MACE-MPA-0 (machine-learned potential) gives Co2Pd6Ni in Fmmm a unit cell volume of 506.6 Å³ and a number of atoms in the cell of 36. r2SCAN+rVV10 gives Ca2GaGeN in No. 11 a unit cell volume of 199.3 Å³ and a number of atoms in the cell of 10. PBE predicts that W2MoSi6 in No. 69 has a unit cell volume of 492.5 Å³ and a number of atoms in the cell of 36. r²SCAN predicts that In4PAs3 in No. 215 has a cell volume (8 atoms) of 222.2 Å³.